Formula & Space group & Case & Theory & Result \\
\hline
CsPbRbS$_{4}$Zn$_{2}$ & #8 & - & r²SCAN & ε$_{∞}$ (isotropic average) 5.033; static refractive index n(0) averaged over directions 2.243 \\
Nb$_{3}$Te$_{2}$ & #139 & - & r2SCAN+rVV10 & N(E$_{F}$) with SOC 0.51 per eV per atom \\
GePtSe$_{4}$ & #10 & neutral Se vacancy (V$_\text{Se}$) & r2SCAN+D4 & change in net magnetic moment per vacancy 0.00 Bohr magnetons \\
Ni$_{2}$RhZn$_{3}$ & #123 & Co-on-Ni substitution (Co$_\text{Ni}$), 1 out of 8 & GGA-PBEsol & substitution energy 0.55 eV \\